Simulation summary

Q: What does DFT (PBE) give for Y₂Ga₂AlInN₆ [P1]?
A: The cell volume is 337.4 Å³, the number of formula units Z is 2 and the volume per atom is 14.06 Å³.

Q: What does CHGNet 0.3.0 (machine-learned potential) give for rock salt SnTe?
A: The cell volume is 264.2 Å³ and the number of formula units Z is 4.

Q: What does rVV10 give for SnIn₄Se₇ [P3̄m1]?
A: The cell volume (12 atoms) is 321.2 Å³.

Q: What does DFT (PBEsol) give for CdTe [Cmc21]?
A: The cell volume (Z = 4) is 273.9 Å³.